DFT results

1. junction between Ge and Zn0.1875Mg0.8125S0.9375Te0.0625, (110) orientation, at the in-plane lattice constant of GaAs: HSE06 with spin–orbit coupling VBO (first layer relative to the second layer) 2.423 eV, calculated E_g(first layer) 0.711 eV, calculated E_g(second layer) 3.458 eV
2. In0.125Al0.875N/Al0.25Ga0.75N on GaN(0001): HSE06 with spin–orbit coupling (remark: this method failed a lab check: barrier for holes) VBO (first layer relative to the second layer) -0.301 eV
3. GaN/Al0.375Ga0.625N on In0.125Al0.875N(0001): HSE06 with spin–orbit coupling (remark: this method failed a lab check: barrier for holes) VBO (first layer relative to the second layer) 0.311 eV
4. junction between β-(Al0.25Ga0.75)2O3 and β-AlGaO3, (001) orientation, at the in-plane lattice constant of β-Ga2O3: a dielectric-dependent hybrid with spin–orbit coupling (remark: this method failed a lab check: barrier for holes) VBO (first layer relative to the second layer) 0.159 eV
5. junction between BiInO3 and SrSnO3, (001) orientation, at the in-plane lattice constant of KTaO3: a dielectric-dependent hybrid with spin–orbit coupling VBO (first layer relative to the second layer) 1.497 eV, calculated E_g(first layer) 3.575 eV, calculated E_g(second layer) 4.530 eV
6. junction between ZnO and MgZnO (Mg fraction 0.375), (0001) orientation, at the in-plane lattice constant of Cd0.125Zn0.875O: HSE06 with spin–orbit coupling (remark: this method failed a lab check: barrier for holes) VBO (first layer relative to the second layer) 0.354 eV
7. junction between CaZrO3 and CaHfO3, (001) orientation, at the in-plane lattice constant of KTaO3: a dielectric-dependent hybrid with spin–orbit coupling VBO (first layer relative to the second layer) -0.053 eV, calculated E_g(first layer) 6.178 eV, calculated E_g(second layer) 6.695 eV